DFT results

Task: estimate the r2SCAN result for Be on Ga's site next to Ca on Ga's site in wurtzite GaN (P63mc).
Answer: transition level above valence band (-1/-2) 0.95 eV

Task: estimate the r2SCAN result for the V_{N}-Be_{B} associate in h-BN (P6₃/mmc, No. 194).
Answer: transition level above valence band (+2/0) -0.47 eV, transition level above valence band (0/-1) 3.83 eV and transition level above valence band (-1/-2) 4.97 eV

Task: estimate the HSE06 result for the F_{S}-C_{S} associate in 2H-MoS₂.
Answer: transition level above valence band (0/-1) 0.41 eV, transition level below conduction band (0/-1) 1.03 eV, transition level above valence band (-1/-2) 1.38 eV and transition level below conduction band (-1/-2) 0.06 eV

Task: estimate the HSE06 result for the point defect V_{Se} in ordered Mg₀.₅Zn₀.₅Se (Cm, No. 8) (at (0.93, 0, 0.32), Wyckoff 2a).
Answer: transition level above valence band (+2/0) 1.75 eV, transition level below conduction band (+2/0) 1.25 eV, transition level above valence band (0/-1) 2.86 eV, transition level below conduction band (0/-1) 0.13 eV, transition level above valence band (-1/-2) 2.89 eV and transition level below conduction band (-1/-2) 0.11 eV

Q: What does HSE06 give for Si on V's site in α-V2O5 (Pmmn)?
A: The transition level above valence band (+2/+1) is 1.26 eV, the transition level below conduction band (+2/+1) is 2.00 eV, the transition level above valence band (+1/0) is 1.81 eV, the transition level below conduction band (+1/0) is 1.45 eV, the transition level above valence band (0/-1) is 2.09 eV and the transition level below conduction band (0/-1) is 1.17 eV.

Task: estimate the r2SCAN+rVV10 with HSE06 band edges result for the point defect V_{Al} in ordered Ga₀.₂₅Al₀.₇₅Sb (P4̄3m, No. 215).
Answer: transition level above valence band (+1/0) 0.20 eV, transition level below conduction band (+1/0) 0.92 eV, transition level above valence band (0/-1) 0.28 eV, transition level below conduction band (0/-1) 0.84 eV, transition level above valence band (-1/-2) 0.57 eV and transition level below conduction band (-1/-2) 0.56 eV

Task: estimate the r2SCAN+rVV10 with HSE06 band edges result for Te on Cd's site in CdBeTe2 (I-42d).
Answer: transition level above valence band (+2/+1) 0.10 eV, transition level below conduction band (+2/+1) 2.63 eV, transition level above valence band (+1/0) 0.57 eV, transition level below conduction band (+1/0) 2.16 eV, transition level above valence band (0/-1) 1.53 eV and transition level below conduction band (0/-1) 1.20 eV

Q: What does r2SCAN give for the Zr_{Si}-S_{O} associate in alpha-quartz SiO₂ (remark: S_O–Zr_Si(+3) may not be converged; the host may rearrange around S_O–Zr_Si(+2))?
A: The transition level above valence band (+3/+2) is -0.28 eV.

Q: What does HSE06 give for the point defect K_{Ba} in Ba₂Y₂O₅ (C2/m, No. 12) (remark: further charges may be stable)?
A: The transition level above valence band (+1/-1) is 0.65 eV and the transition level below conduction band (+1/-1) is 3.70 eV.

Q: What does HSE06 give for the point defect Fᵢ in 4H-SiC?
A: The transition level above valence band (+1/-1) is 0.94 eV and the transition level below conduction band (+1/-1) is 2.20 eV.

Q: What does HSE06 give for Al on Mg's site in Cu2MgO4 (I41/a)?
A: The transition level above valence band (+1/0) is 2.00 eV and the transition level below conduction band (+1/0) is 0.12 eV.

Q: What does HSE06 give for O on C's site next to a vacancy of C in C (Fd-3m)?
A: The transition level above valence band (+2/+1) is 0.32 eV, the transition level below conduction band (+2/+1) is 4.99 eV, the transition level above valence band (+1/0) is 1.74 eV, the transition level below conduction band (+1/0) is 3.56 eV, the transition level above valence band (0/-1) is 2.94 eV and the transition level below conduction band (0/-1) is 2.36 eV.

Task: estimate the HSE06 result for Sn on Sb's site in GeSb2Te4 (R3m) (site 3a at 0 0 0.57).
Answer: transition level above valence band (0/-1) 0.00 eV and transition level below conduction band (0/-1) 0.40 eV

Q: What does HSE06 give for the point defect V_{Cu} in CuInW₂O₈ (C2/c, No. 15)?
A: The transition level above valence band (0/-1) is 0.09 eV and the transition level below conduction band (0/-1) is 1.59 eV.

Task: estimate the r2SCAN with HSE06 band edges result for the point defect V_{P} in RuPSe (P2₁/c, No. 14) (remark: further charges may be stable).
Answer: transition level above valence band (0/-1) 0.06 eV and transition level below conduction band (0/-1) 0.76 eV

Q: What does r2SCAN+rVV10 with HSE06 band edges give for the point defect V_{Bi} in smirnite (Bi₂O₂(TeO₃)) (Wyckoff site 4c, atomic coordinates 0.38, 0.25, 0.48) (remark: further charges may be stable)?
A: The transition level above valence band (+2/+1) is 0.27 eV, the transition level below conduction band (+2/+1) is 2.88 eV, the transition level above valence band (+1/-1) is 1.23 eV, the transition level below conduction band (+1/-1) is 1.92 eV, the transition level above valence band (-1/-3) is 1.28 eV and the transition level below conduction band (-1/-3) is 1.86 eV.

Q: What does HSE06 give for the point defect Ge_{La} in amorphous O₆₀La₂₀Al₂₀ (site-averaged) (remark: this method failed its lab check; a learned potential made the glass)?
A: The transition level above valence band (+1/0) is 3.76 eV, the transition level below conduction band (+1/0) is 1.51 eV, the transition level above valence band (0/-1) is 2.45 eV, the transition level below conduction band (0/-1) is 2.81 eV, the transition level above valence band (+1/-1) is 3.11 eV and the transition level below conduction band (+1/-1) is 2.16 eV.

Q: What does DD-RSH-CAM give for the point defect V_{Sb} in Mg₂GaSbN₄ (Pmn2₁, No. 31)?
A: The transition level above valence band (0/-1) is 2.88 eV and the transition level below conduction band (0/-1) is 0.34 eV.

Task: estimate the r2SCAN with HSE06 band edges result for Tm on In's site in InAlN2 (Pna21) (remark: 4f levels left out).
Answer: transition level above valence band (+1/0) 0.08 eV and transition level below conduction band (+1/0) 2.70 eV

Q: What does HSE06 give for interstitial H in InSbSe (Cm)?
A: The transition level above valence band (+1/-1) is 1.13 eV and the transition level below conduction band (+1/-1) is 0.38 eV.

Task: estimate the HSE06 result for the V_{Ga}-Sn_{Ga} associate in GaAs (remark: Sn_Ga–v_Ga can rearrange into a lower defect).
Answer: transition level above valence band (0/-1) 0.25 eV, transition level below conduction band (0/-1) 1.09 eV, transition level above valence band (-1/-2) 0.46 eV and transition level below conduction band (-1/-2) 0.89 eV

Q: What does r2SCAN+rVV10 with HSE06 band edges give for the point defect Li_{Hg} in ordered Hg₀.₇₅Zn₀.₂₅S (P4̄3m, No. 215) (remark: further charges may be stable)?
A: The transition level above valence band (+1/-1) is 0.06 eV and the transition level below conduction band (+1/-1) is 0.98 eV.

Q: What does r2SCAN with HSE06 band edges give for the point defect N_{Al} in AlN (Fm3̄m, No. 225)?
A: The transition level above valence band (-2/-3) is 3.02 eV, the transition level below conduction band (-2/-3) is 3.04 eV, the transition level above valence band (-3/-4) is 4.26 eV and the transition level below conduction band (-3/-4) is 1.80 eV.

Task: estimate the HSE06 result for the point defect N_{S} in AgNiSbS₃ (P2₁2₁2₁, No. 19) (at (0.16, 0.12, 0.91), Wyckoff 4a).
Answer: transition level above valence band (+1/-1) 0.38 eV and transition level below conduction band (+1/-1) 1.34 eV

Q: What does r2SCAN with HSE06 band edges give for the point defect F_{O} in LiGaSi₂O₆ clinopyroxene (C2/c, No. 15) (8f lattice site located at 0.13, 0.26, 0.67) (remark: The perfect crystal gains by a distortion that a defect or a carrier set off in another calculation, so it is probably unstable at 0 K, and these numbers are for the undistorted form)?
A: The transition level above valence band (+1/0) is 5.15 eV and the transition level below conduction band (+1/0) is 1.36 eV.

Q: What does r2SCAN+rVV10 with HSE06 band edges give for the point defect F_{Se} in AuAlSe₂ (Ibam, No. 72)?
A: The transition level above valence band (+1/-1) is 0.38 eV and the transition level below conduction band (+1/-1) is 1.66 eV.

Q: What does HSE06 give for the point defect Al_{Mg} in MgHg₂Se₃ (Imm2, No. 44)?
A: The transition level above valence band (+1/0) is 0.97 eV and the transition level below conduction band (+1/0) is 0.00 eV.

Task: estimate the HSE06 result for the point defect Ti_{Nb} in GeNb₂O₆ (Cc, No. 9) (at (0.16, 0.25, 0.38), Wyckoff 4a) (remark: further charges may be stable).
Answer: transition level above valence band (+1/-1) 0.66 eV and transition level below conduction band (+1/-1) 2.03 eV

Q: What does r2SCAN with HSE06 band edges give for the point defect Cr_{Li} in Rb₂Li₁₄Pb₃O₁₄ (Immm, No. 71) (8l site at (0, 0.35, 0.27)) (remark: further charges may be stable)?
A: The transition level above valence band (+1/0) is 2.72 eV and the transition level below conduction band (+1/0) is 0.71 eV.

Task: estimate the r2SCAN result for the Ge_{Ga}-Fe_{Ga} associate in β-Ga₂O₃.
Answer: transition level above valence band (+2/+1) 0.21 eV and transition level above valence band (+1/0) 2.77 eV

Q: What does HSE06 give for the point defect N_{O} in TiSi₂O₆ (C2/c, No. 15) (8f lattice site located at 0.12, 0.07, 0.63) (remark: further charges may be stable)?
A: The transition level above valence band (+3/+2) is 1.43 eV, the transition level below conduction band (+3/+2) is 3.78 eV, the transition level above valence band (+2/0) is 1.66 eV, the transition level below conduction band (+2/0) is 3.55 eV, the transition level above valence band (0/-1) is 2.39 eV and the transition level below conduction band (0/-1) is 2.82 eV.

Q: What does r2SCAN+rVV10 with HSE06 band edges give for the point defect Ta_{Mo} in 2H-MoSe₂?
A: The transition level above valence band (0/-1) is 0.08 eV and the transition level below conduction band (0/-1) is 1.31 eV.